Simulation summary

r²SCAN+rVV10 predicts that the (001) surface of MgV8O20 (Pm) (ending in O over O, O and V) has a work function of 6.72 eV.
r²SCAN predicts that the calcium hafnium niobium nitride Ca3Hf2NbN6 (C2/m) has a quadrupole coupling size (Nb) of 7.71 MHz and a highest NQR line (Nb) of 1.28 MHz.
r²SCAN predicts that the Ca-Y-Ag compound Ca5YAg6 (Cmmm) has a formation energy of -0.28 eV per atom.
PBEsol gives the barium magnesium zirconium selenide BaMgZrSe4 (P4/nbm) ((001) biaxial strain, ε = +1.6%) a static dielectric constant of 8.6.